rhombohedral Ba₃Lu₄O₉ (R3, #146) | DFT (PBEsol) | cell volume (hexagonal axes, Z = 3): 761.1 Å³ | volume per atom: 15.86 Å³
tetragonal Sr₂Zn₄SnSi₃ (P4̄m2, #115) | PET-OMAD-S (machine-learned potential) | cell volume: 198.0 Å³ | number of atoms in the cell: 10 | volume per atom: 19.80 Å³
cubic Ti₆RuPd (Pm3̄, #200) | MS-PBEl | unit cell volume: 127.0 Å³ | number of atoms in the cell: 8 | volume per atom: 15.88 Å³
tetragonal Ti₂MoAu (P4/mmm, #123) | DFT (PBEsol) | cell volume: 63.39 Å³ | number of atoms in the cell: 4 | volume per atom: 15.85 Å³
ZnO (P3m1) | vdW-DF-cx | volume of the unit cell: 142.8 Å³ | number of atoms in the cell: 12 | volume per atom: 11.90 Å³
Fe (Fm-3m) | DFT (PBEsol) (remark: doubtful) | cell volume V (4 atoms): 39.98 Å³
orthorhombic terbium cobaltate | r²SCANh | volume of the unit cell: 203.6 Å³ | number of formula units Z: 4
gamma-CuBr (F-43m) | r²SCANh | unit cell volume: 182.3 Å³ | number of formula units Z: 4 | volume per atom: 22.79 Å³
rhombohedral Mg₂ZrSiO₆ (R3, #146) | AM05 | cell volume (hexagonal axes): 303.9 Å³ | number of atoms in the cell: 30
Pt2AgB2 (I4/mmm) | DFT (r2SCAN) | unit-cell volume: 127.5 Å³ | number of atoms in the cell: 10
monoclinic Y₄ScInN₆ (Pm, #6) | DFT (r2SCAN) | conventional cell volume (12 atoms): 166.0 Å³ | volume per atom: 13.83 Å³
orthorhombic Cd₂PtO₄ (Cmmm, #65) | DFT (PBEsol) | cell volume V (Z = 2): 198.2 Å³
trigonal Cd₃Hg₂ZnTe₆ (P3m1, #156) | DFT (PBEsol) | unit cell volume (12 atoms): 396.9 Å³
trigonal Cd₂SeTe (P3m1, #156) | r²SCAN+SOC | unit cell volume: 383.6 Å³ | number of formula units Z: 3
CoRhNiAl3 (P4mm) | DFT (PBEsol) | unit-cell volume: 72.51 Å³ | number of atoms in the cell: 6
hexagonal ScNi₂Si (P6₃/mmc, #194) | DFT (r2SCAN) | cell volume V (8 atoms): 108.8 Å³